BaPtIrO6 in P312, #149 was studied in r2SCAN and HSE06 (remark: signs depend on the cell's orientation), where its piezoelectric modulus e14 equals -0.10 C m⁻² and its piezoelectric modulus e22 equals -0.17 C m⁻².
Y2MnNiSi2 in P21/m (double counting: fixed, kelvin: 600) was studied in r2SCAN+DMFT at 600 K with a fixed double counting, where its proportion of states on the magnetic ions at the poorer edge of the DMFT band gap, defined as 0 if the gap is absent or set by a broad band equals 0.00 %.
Within r2SCAN meta-GGA, Sc2FePdC in P4/mmm is found to have a Sc 3d orbital occupancy per atom of 1.8, a normalized first moment of the occupied Sc 3d projected density of states about E_F of -2.22 eV, a Fe 3d orbital occupancy per atom of 6.7, a normalized first moment of the occupied Fe 3d projected density of states about E_F of -2.31 eV, a Pd 4d orbital occupancy per atom of 9.3 and a normalized first moment of the occupied Pd 4d projected density of states about E_F of -3.12 eV.
Within TM, MnCoNi2 in P4/mmm, #123 is found to have an electronic density of states near the Fermi level (within about 0.4 eV) of 1.161 states/eV per atom, a spin polarisation of the electronic states near the Fermi level of 15.69 % and a largest single-site spin moment (m_max) of 2.903 μ_B.
Within r2SCAN+rVV10, Mo(110) on MoN(10−11) (δ-MoN structure) is found to have an ideal work of separation of 4.90 J/m2, a W_ad (capped at 2γ_metal) of 4.90 J/m2, an angle of contact of 63 ° and an interlayer distance at the interface of 1.71 angstrom.
Within r2SCAN meta-GGA, YP5O14 in C2/c, #15 is found to have a m_e* at 2° from c of 0.62 m₀ and an electron mass transverse to that direction of 0.54 m₀.
Mg3WO6 in Pc, #7 was studied in r2SCANh, where its theoretical electronic band gap equals 4.5 eV.
Mn5S8 in F-43m, #216 was studied in r2SCAN+rVV10, where its E_form equals -0.9 eV atom⁻¹.
Within r2SCAN+U shifted to the HSE06 gap, kröhnkite-type Na2Mn(SO4)2·2H2O is found to have a principal index of refraction at λ = 589 nm with vibration direction 27° from c of 1.57, an index of refraction for b-polarized light (589 nm) of 1.58 and a refractive index at 589 nm in a direction 43° from the a axis of 1.60. Experimentally, it has a refractive index of 1.545 (at 589 nm, middle principal value).
Within DFT (PBEsol), RaPbCl6 in R-3, #148 is found to have a m_e* of 0.94 m₀.
K3ScSb2S6 in C2/m, #12 was studied in r2SCAN+rVV10 shifted to the HSE06 gap, where its RI (long-wavelength limit) equals 2.76, its clamped-ion dielectric permittivity ε(∞) equals 7.63, its 589 nm refractive index equals 3.23, its Δn (long-wavelength limit) equals 0.409, its birefringence at 589 nm equals 0.758 and its direct-transition absorption onset at α = 1 × 10⁴ cm⁻¹ equals 2.57 eV.
HgZn3Se3S in R3m was studied in r2SCAN meta-GGA, where its V/N equals 23 A^3/atom.